First-principles data

1. SrMg2Pd3 (P6/mmm, #191): r2SCAN (remark: metallic, and in good metals electrons carry most of the heat) bulk-to-shear modulus ratio 2.09, longitudinal speed of sound 4.45 km/s, shear wave velocity 2.40 km/s, average sound velocity 2.68 km/s, TD 294 K, minimum lattice thermal conductivity κ_min 0.70 W/m-K
2. TiFeCoGe (F-43m, #216): r2SCAN (remark: metallic, and in good metals electrons carry most of the heat) bulk-to-shear modulus ratio 1.70, longitudinal speed of sound 6.40 km/s, shear wave velocity 3.68 km/s, average sound velocity 4.08 km/s, TD 528 K, minimum lattice thermal conductivity κ_min 1.4 W/m-K
3. ScPd6Al5 (Cmmm, #65): r2SCAN (remark: metallic, and in good metals electrons carry most of the heat) bulk-to-shear modulus ratio 3.14, longitudinal speed of sound 5.45 km/s, shear wave velocity 2.58 km/s, average sound velocity 2.90 km/s, TD 352 K, minimum lattice thermal conductivity κ_min 0.98 W/m-K
4. orthorhombic CuGeO3 (Pmma): r2SCAN+rVV10 bulk-to-shear modulus ratio 1.90, longitudinal speed of sound 4.55 km/s, shear wave velocity 2.53 km/s, average sound velocity 2.82 km/s, TD 370 K, minimum lattice thermal conductivity κ_min 1.0 W/m-K
5. FeRh8 (I4/mmm, #139): r2SCAN (remark: metallic, and in good metals electrons carry most of the heat) bulk-to-shear modulus ratio 1.87, longitudinal speed of sound 6.15 km/s, shear wave velocity 3.44 km/s, average sound velocity 3.82 km/s, TD 477 K, minimum lattice thermal conductivity κ_min 1.3 W/m-K
6. Y4GeBiTe2 (P2/m, #10): r2SCAN+rVV10 (remark: metallic, and in good metals electrons carry most of the heat) bulk-to-shear modulus ratio 1.59, longitudinal speed of sound 4.31 km/s, shear wave velocity 2.52 km/s, average sound velocity 2.80 km/s, TD 271 K, minimum lattice thermal conductivity κ_min 0.55 W/m-K
7. Au3In2Sn2 (C2/m): r2SCAN (remark: metallic, and in good metals electrons carry most of the heat) bulk-to-shear modulus ratio 5.46, longitudinal speed of sound 2.66 km/s, shear wave velocity 1.02 km/s, average sound velocity 1.16 km/s, TD 120 K, minimum lattice thermal conductivity κ_min 0.32 W/m-K
8. BaSrAg5Al5 (Amm2, #38): r2SCAN (remark: metallic, and in good metals electrons carry most of the heat) bulk-to-shear modulus ratio 1.88, longitudinal speed of sound 4.34 km/s, shear wave velocity 2.42 km/s, average sound velocity 2.69 km/s, TD 287 K, minimum lattice thermal conductivity κ_min 0.66 W/m-K
9. LaIrAl11 (C2/m, #12): r2SCAN (remark: metallic, and in good metals electrons carry most of the heat) bulk-to-shear modulus ratio 2.00, longitudinal speed of sound 5.89 km/s, shear wave velocity 3.23 km/s, average sound velocity 3.60 km/s, TD 416 K, minimum lattice thermal conductivity κ_min 1.0 W/m-K
10. SrCd2Sb2 (P-3m1, #164): r2SCAN+rVV10 bulk-to-shear modulus ratio 2.10, longitudinal speed of sound 3.45 km/s, shear wave velocity 1.86 km/s, average sound velocity 2.08 km/s, TD 199 K, minimum lattice thermal conductivity κ_min 0.41 W/m-K
11. Zr2RhGe2 (P4/mbm): r2SCAN (remark: metallic, and in good metals electrons carry most of the heat) bulk-to-shear modulus ratio 1.78, longitudinal speed of sound 5.87 km/s, shear wave velocity 3.33 km/s, average sound velocity 3.70 km/s, TD 424 K, minimum lattice thermal conductivity κ_min 1.0 W/m-K
12. Pt8Al2Si (C2/m, #12): r2SCAN (remark: metallic, and in good metals electrons carry most of the heat) bulk-to-shear modulus ratio 3.60, longitudinal speed of sound 4.19 km/s, shear wave velocity 1.89 km/s, average sound velocity 2.13 km/s, TD 256 K, minimum lattice thermal conductivity κ_min 0.72 W/m-K
13. PtRhO4 (P2/m, #10): r2SCAN (remark: metallic, and in good metals electrons carry most of the heat) bulk-to-shear modulus ratio 2.36, longitudinal speed of sound 6.16 km/s, shear wave velocity 3.20 km/s, average sound velocity 3.59 km/s, TD 486 K, minimum lattice thermal conductivity κ_min 1.5 W/m-K
14. C18H18N8Pd (P-1): r2SCAN+rVV10 bulk-to-shear modulus ratio 2.44, longitudinal speed of sound 3.44 km/s, shear wave velocity 1.77 km/s, average sound velocity 1.98 km/s, TD 282 K, minimum lattice thermal conductivity κ_min 0.89 W/m-K
15. TbCu(SO4)(OH)3 (Pnma, #62): r2SCAN bulk-to-shear modulus ratio 2.21, longitudinal speed of sound 5.54 km/s, shear wave velocity 2.95 km/s, average sound velocity 3.29 km/s, TD 446 K, minimum lattice thermal conductivity κ_min 1.3 W/m-K
16. WAl6Ge (Pm-3): r2SCAN (remark: metallic, and in good metals electrons carry most of the heat) bulk-to-shear modulus ratio 1.25, longitudinal speed of sound 6.82 km/s, shear wave velocity 4.24 km/s, average sound velocity 4.67 km/s, TD 557 K, minimum lattice thermal conductivity κ_min 1.4 W/m-K
17. Cu3NiO(PO4)2 (P21/c, #14): r2SCAN+U bulk-to-shear modulus ratio 2.10, longitudinal speed of sound 6.54 km/s, shear wave velocity 3.53 km/s, average sound velocity 3.94 km/s, TD 534 K, minimum lattice thermal conductivity κ_min 1.6 W/m-K
18. CoSbP (P21/c, #14): r2SCAN bulk-to-shear modulus ratio 1.32, longitudinal speed of sound 6.17 km/s, shear wave velocity 3.79 km/s, average sound velocity 4.18 km/s, TD 491 K, minimum lattice thermal conductivity κ_min 1.2 W/m-K
19. ZrRh4Zn3 (P4/mmm): r2SCAN (remark: metallic, and in good metals electrons carry most of the heat) bulk-to-shear modulus ratio 2.43, longitudinal speed of sound 5.41 km/s, shear wave velocity 2.79 km/s, average sound velocity 3.13 km/s, TD 384 K, minimum lattice thermal conductivity κ_min 1.0 W/m-K
20. BaTe2F10 (C2/c, #15): r2SCAN+rVV10 bulk-to-shear modulus ratio 2.15, longitudinal speed of sound 3.34 km/s, shear wave velocity 1.79 km/s, average sound velocity 2.00 km/s, TD 243 K, minimum lattice thermal conductivity κ_min 0.64 W/m-K
21. C24H30CdN4O10S2 (C2): r2SCAN+rVV10 bulk-to-shear modulus ratio 2.44, longitudinal speed of sound 4.10 km/s, shear wave velocity 2.11 km/s, average sound velocity 2.36 km/s, TD 334 K, minimum lattice thermal conductivity κ_min 1.0 W/m-K
22. MnV(PO4)2 (P1): r2SCAN+U bulk-to-shear modulus ratio 2.57, longitudinal speed of sound 7.86 km/s, shear wave velocity 3.98 km/s, average sound velocity 4.46 km/s, TD 577 K, minimum lattice thermal conductivity κ_min 1.7 W/m-K
23. ZrNi3Si2 (C2/m, #12): r2SCAN (remark: metallic, and in good metals electrons carry most of the heat) bulk-to-shear modulus ratio 2.16, longitudinal speed of sound 6.71 km/s, shear wave velocity 3.59 km/s, average sound velocity 4.01 km/s, TD 508 K, minimum lattice thermal conductivity κ_min 1.4 W/m-K
24. LaY2Pd (Pnma, #62): r2SCAN (remark: metallic, and in good metals electrons carry most of the heat) bulk-to-shear modulus ratio 2.36, longitudinal speed of sound 3.56 km/s, shear wave velocity 1.85 km/s, average sound velocity 2.08 km/s, TD 199 K, minimum lattice thermal conductivity κ_min 0.42 W/m-K
25. La8Co3Rh (Cm, #8): r2SCAN (remark: metallic, and in good metals electrons carry most of the heat) bulk-to-shear modulus ratio 2.21, longitudinal speed of sound 2.94 km/s, shear wave velocity 1.56 km/s, average sound velocity 1.74 km/s, TD 161 K, minimum lattice thermal conductivity κ_min 0.33 W/m-K
26. CaLaCu (Cmcm): r2SCAN (remark: metallic, and in good metals electrons carry most of the heat) bulk-to-shear modulus ratio 2.63, longitudinal speed of sound 3.05 km/s, shear wave velocity 1.53 km/s, average sound velocity 1.72 km/s, TD 163 K, minimum lattice thermal conductivity κ_min 0.34 W/m-K
27. MgPt2Cu (P4/mmm, #123): r2SCAN (remark: metallic, and in good metals electrons carry most of the heat) bulk-to-shear modulus ratio 2.46, longitudinal speed of sound 4.39 km/s, shear wave velocity 2.25 km/s, average sound velocity 2.52 km/s, TD 309 K, minimum lattice thermal conductivity κ_min 0.84 W/m-K
28. Sc4GeSe2S (P2/m, #10): r2SCAN (remark: metallic, and in good metals electrons carry most of the heat) bulk-to-shear modulus ratio 1.49, longitudinal speed of sound 6.00 km/s, shear wave velocity 3.57 km/s, average sound velocity 3.95 km/s, TD 434 K, minimum lattice thermal conductivity κ_min 0.99 W/m-K
29. Ba4Ta2O9 (P63/m, #176): r2SCAN bulk-to-shear modulus ratio 2.38, longitudinal speed of sound 4.42 km/s, shear wave velocity 2.30 km/s, average sound velocity 2.57 km/s, TD 293 K, minimum lattice thermal conductivity κ_min 0.74 W/m-K
30. Zr2Pd2AlBi (I-42d, #122): r2SCAN bulk-to-shear modulus ratio 2.16, longitudinal speed of sound 4.86 km/s, shear wave velocity 2.60 km/s, average sound velocity 2.90 km/s, TD 312 K, minimum lattice thermal conductivity κ_min 0.73 W/m-K
31. NiPdZn2 (P4/mmm): r2SCAN (remark: metallic, and in good metals electrons carry most of the heat) bulk-to-shear modulus ratio 2.56, longitudinal speed of sound 5.10 km/s, shear wave velocity 2.59 km/s, average sound velocity 2.90 km/s, TD 369 K, minimum lattice thermal conductivity κ_min 1.0 W/m-K
32. Ca2PdRuO6 (C2/m, #12): r2SCAN (remark: metallic, and in good metals electrons carry most of the heat) bulk-to-shear modulus ratio 3.23, longitudinal speed of sound 6.56 km/s, shear wave velocity 3.07 km/s, average sound velocity 3.46 km/s, TD 454 K, minimum lattice thermal conductivity κ_min 1.4 W/m-K